Calculations on Y₂SrTiO₆ (R32, no. 155) with MACE-MPA-0+D3(BJ) (machine-learned potential) yield a unit cell volume (hexagonal axes, 30 atoms) of 448.9 Å³.

With r2SCAN, we obtain for Ra₂CdReO₆ (Fm3̄m, no. 225) a unit cell volume (40 atoms) of 600.4 Å³.

With MACE-MPA-0 (machine-learned potential), we obtain for CaAg₂As₂ (P3̄m1, no. 164) (remark: doubtful: it relaxed to a cell whose proportions differ from the given one's by over 8%) a unit cell volume (5 atoms) of 114.8 Å³ and a volume per atom of 22.95 Å³.

Calculations on Ba₂PbHfO₆ (R32, no. 155) with HSE06 yield a unit cell volume (hexagonal axes) of 899.4 Å³ and a number of atoms in the cell of 60.

With r2SCAN, we obtain for LaPdZn₂Si (Imm2, no. 44) a unit cell volume (10 atoms) of 188.2 Å³ and a volume per atom of 18.82 Å³.

With r2SCAN, we obtain for LaNiNb₂N₄ (Cmcm, no. 63) a unit cell volume of 375.7 Å³ and a number of atoms in the cell of 32.

Calculations on La₂YB₆ (R3̄m, no. 166) with r2SCAN yield a unit cell volume (hexagonal axes, 27 atoms) of 362.3 Å³ and a volume per atom of 13.42 Å³.

With r2SCAN, we obtain for PdSi3 (Cmcm) a unit cell volume (Z = 40) of 2926 Å³.

Calculations on NbSn₂Se₆ (C2/m, no. 12) with rev-vdW-DF2 yield a unit cell volume (Z = 2) of 457.2 Å³.

With rev-vdW-DF2, we obtain for NbAl (I4₁/amd, no. 141) a unit cell volume of 135.8 Å³, a number of atoms in the cell of 8 and a volume per atom of 16.97 Å³.

Calculations on MgDyAlPb2 (P3m1) with N12 yield a unit cell volume (5 atoms) of 138.1 Å³.

With PET-MAD-S 1.6 (machine-learned potential), we obtain for Cu₂InGaS₄ (I4̄, no. 82) a unit cell volume of 318.6 Å³ and a number of formula units Z of 2.

With r2SCAN, we obtain for Cu₃Cd₂Ga (P4₁32, no. 213) a unit cell volume of 355.7 Å³ and a number of formula units Z of 4.

Calculations on CaPdCoAs₂ (P4̄m2, no. 115) with PBE yield a unit cell volume of 90.91 Å³ and a number of atoms in the cell of 5.

With r²SCAN+rVV10, we obtain for cubic K₂SnCl₆ (Fm3̄m, no. 225) a unit cell volume (Z = 4) of 964.8 Å³.

With PBEsol, we obtain for Pb3SeSTe (C2/c) a unit cell volume of 698.8 Å³ and a number of formula units Z of 4.